Computed values

1. O6 Tb2 Te1 (#149): DFT-r2SCAN unit cell volume 124.7 Å³, number of formula units Z 1
2. CdMg3S4 (Pmm2): DFT-PBEsol cell volume V (8 atoms) 184.6 Å³
3. Mg2SnGeO6 (C2/m): DFT-HSE06 cell volume V 199.2 Å³, number of formula units Z 2
4. Al1 Hf2 (#140): PET-OMat-S (machine-learned potential) unit-cell volume 244.5 Å³, number of atoms in the cell 12
5. LiCrF4 (I41md): r²SCAN+U unit cell volume 250.1 Å³, number of atoms in the cell 24
6. Ge1 Ni1 Pt1 (#156): DFT-PBE unit cell volume 87.93 Å³, number of formula units Z 2
7. Al1 Cu1 (#51): DFT (LDA) cell volume V (4 atoms) 50.49 Å³, volume per atom 12.62 Å³
8. lanthanum cuprate (#69): DFT-PBEsol conventional cell volume (28 atoms) 392.0 Å³
9. Se2 Sn1 Zn1 (#160): PET-OMat-S+D3(BJ) (machine-learned potential) volume of the unit cell (hexagonal axes) 322.3 Å³, number of atoms in the cell 12, volume per atom 26.86 Å³
10. NiAuIn2 (C2/m): DFT-PBEsol cell volume V (Z = 6) 465.8 Å³
11. diyttrium carbide electride (#166): DFT-r2SCAN unit cell volume (hexagonal axes, 9 atoms) 208.5 Å³, volume per atom 23.16 Å³
12. SiS2-type beryllium bromide: DFT-HSE06 unit cell volume (Z = 4) 412.2 Å³
13. montroydite (mercury(II) oxide): DFT-r2SCAN volume of the conventional unit cell (8 atoms) 133.5 Å³
14. TiPt2S6 (P-31m): r²SCAN+rVV10 conventional cell volume 177.0 Å³, number of atoms in the cell 9
15. Cs3MgH5 (I4/mcm): r²SCAN+rVV10 cell volume V 852.1 Å³, number of formula units Z 4
16. As1 Ga5 P4 (#160): GFN1-xTB (tight binding) cell volume V (hexagonal axes) 683.0 Å³, number of formula units Z 3
17. B3 N4 Sb1 (#8): GFN1-xTB (tight binding) unit cell volume (Z = 2) 148.4 Å³
18. Au1 Cu5 Ge2 Mg8 (#12): DFT-r2SCAN unit cell volume (32 atoms) 518.9 Å³, volume per atom 16.22 Å³
19. Tl2TeBr6 (P4/mnc): revPBE (remark: it relaxed far from the starting structure) volume of the unit cell 762.3 Å³, number of atoms in the cell 18, volume per atom 42.35 Å³
20. B1 Ga2 P3 (#156): DFT-PBEsol unit-cell volume (6 atoms) 103.1 Å³
21. Ca2N (R-3m): PET-OMAD-S (machine-learned potential) cell volume (hexagonal axes) 223.0 Å³, number of formula units Z 3, volume per atom 24.78 Å³
22. Cr1 Nb3 (#71): MACE-MPA-0 (machine-learned potential) unit-cell volume (Z = 2) 131.3 Å³, volume per atom 16.41 Å³
23. copper zinc tin sulfide (#111): DFT-HSE06 volume of the conventional unit cell (8 atoms) 161.4 Å³, volume per atom 20.17 Å³
24. As4 Ge3 Mg1 Ni1 (#2): r²SCAN+rVV10 volume of the unit cell 1529 Å³, number of atoms in the cell 72, volume per atom 21.23 Å³